Simulation summary

Q: What does r2SCAN+rVV10 give for Tl₂BiSbTe₄ in P2/m, #10?
A: The bulk modulus is 35 GPa.

Task: estimate the r2SCAN result for BaSr₂(AsO₄)₂ in R3̄m, #166.
Answer: bulk modulus 87 GPa